{"compound": "KBaAsS3", "space_group": "P2_1/c, #14", "method": "r2SCAN+rVV10", "n(K 3p) per atom summed over filled states": 6.0, "occupied K 3p band centre relative to the VBM [eV]": -13.43, "n(Ba 5p) per atom summed over filled states": 6.0, "occupied Ba 5p band centre relative to the VBM [eV]": -12.07, "n(As 4s) per atom summed over filled states": 1.7, "occupied As 4s band centre relative to the VBM [eV]": -10.59}
{"compound": "TaNiRuZn", "space_group": "F-43m", "method": "r2SCAN", "n(Zn 3d) per atom summed over filled states": 9.9, "centroid of the occupied Zn 3d PDOS (E_F = 0) [eV]": -7.45}
{"compound": "ScGaGe", "space_group": "Cmcm", "method": "r2SCAN", "n(Ge 4s) per atom summed over filled states": 1.4, "centroid of the occupied Ge 4s PDOS (E_F = 0) [eV]": -8.43, "n(Ge 4p) per atom summed over filled states": 2.9, "centroid of the occupied Ge 4p PDOS (E_F = 0) [eV]": -2.93}
{"compound": "Sc3ZrBi4", "space_group": "Cmmm, #65", "method": "r2SCAN+rVV10", "n(Bi 6p) per atom summed over filled states": 3.9, "centroid of the occupied Bi 6p PDOS (E_F = 0) [eV]": -3.01}